r2SCAN predicts that Pd2BiSbAs2 (P21) has a volume of the conventional unit cell (Z = 2) of 255.3 Å³ and a volume per atom of 21.28 Å³.
r²SCAN+rVV10 gives CrTlRbO₄ (Pnma) a volume of the conventional unit cell (28 atoms) of 487.5 Å³ and a volume per atom of 17.41 Å³.
r2SCAN gives BaV2O6 (Pmc21) a volume of the conventional unit cell of 304.9 Å³, a number of formula units Z of 2 and a volume per atom of 16.94 Å³.
MS2 predicts that Li₂NaAs (Fm-3m) has a volume of the conventional unit cell (16 atoms) of 258.8 Å³.
LDA predicts that Mg3Cd3S3Te2Se (P31m) has a volume of the conventional unit cell (12 atoms) of 322.1 Å³.
r²SCAN+rVV10 gives C₉H₈N₂O₆ (P-1) a volume of the conventional unit cell (50 atoms) of 465.0 Å³.
PBEsol gives Ga4AlP5 (I-4) a volume of the conventional unit cell of 403.8 Å³ and a number of formula units Z of 2.
r2SCAN gives CuNiPtMo₉ (P4mm) a volume of the conventional unit cell of 177.5 Å³ and a number of atoms in the cell of 12.